DFT results

Within r²SCAN + spin-orbit coupling, FeMoCl6 [P-31c, trigonal] is found to have a Mo orbital moment for magnetization along the c axis of -0.061 μB, an orbital moment μL of Fe with magnetisation parallel to [1 −1 0] of 0.046 μB and an orbital moment μL of Mo with magnetisation parallel to [1 −1 0] of -0.060 μB.
Within r²SCAN + spin-orbit coupling, Mn2Pd2PtCu2 [C2/m, monoclinic] is found to have a Cu orbital moment for magnetization along the b axis of 0.005 μB.
Within r²SCAN + spin-orbit coupling, Fe3PdN [Pm-3m] is found to have an iron orbital moment m_orb for S ∥ a of 0.052 μB, a palladium orbital moment m_orb for S ∥ a of 0.043 μB and a nitrogen orbital moment m_orb for S ∥ a of 0.002 μB.
TiFePd14 [P4/mmm, tetragonal] was studied in r²SCAN + spin-orbit coupling, where its Ti orbital moment for magnetization along the c axis equals -0.003 μB and its titanium orbital moment m_orb for S ∥ a equals -0.002 μB.
Within r²SCAN + spin-orbit coupling, Zr2CoAl3 [P63/mmc, hexagonal] is found to have a Zr orbital moment for magnetization along the c axis of -0.006 μB, a Co orbital moment for magnetization along the c axis of 0.073 μB and a cobalt orbital moment m_orb for S ∥ a of 0.062 μB.
Within r²SCAN + spin-orbit coupling, TiMn3Ir2Al2 [P-4m2] is found to have an iridium orbital moment m_orb for S ∥ a of 0.019 μB.
VCoNiZn [P4mm, tetragonal] was studied in r²SCAN + spin-orbit coupling, where its V orbital moment for magnetization along the c axis equals 0.002 μB, its Co orbital moment for magnetization along the c axis equals 0.036 μB, its vanadium orbital moment m_orb for S ∥ a equals 0.004 μB, its cobalt orbital moment m_orb for S ∥ a equals 0.039 μB and its nickel orbital moment m_orb for S ∥ a equals 0.018 μB.
HfFe4B2 [P42/mnm, tetragonal] was studied in r²SCAN + spin-orbit coupling, where its Fe orbital moment for magnetization along the c axis equals 0.054 μB and its iron orbital moment m_orb for S ∥ a equals 0.049 μB.
Ti2Co3Ni3 [Pmmm, orthorhombic] was studied in r²SCAN + spin-orbit coupling, where its titanium orbital moment m_orb for S ∥ a equals -0.004 μB and its Ti orbital moment for magnetization along the c axis equals -0.009 μB.
Within r²SCAN + spin-orbit coupling, Cr2FeIr [Pmmm, orthorhombic] is found to have an iron orbital moment m_orb for S ∥ a of 0.080 μB and a Fe orbital moment for magnetization along the b axis of 0.072 μB.
Co2Ir3 [R-3m, rhombohedral] was studied in r²SCAN + spin-orbit coupling, where its Co orbital moment for magnetization along the c axis equals 0.093 μB.
MgCoTeO6 [P-31c, trigonal] was studied in r²SCAN + spin-orbit coupling, where its orbital moment of Co with magnetisation in the [0.15 0 1] direction equals 0.010 μB and its orbital moment of Co with magnetisation in the [1 0 −0.04] direction equals 0.050 μB.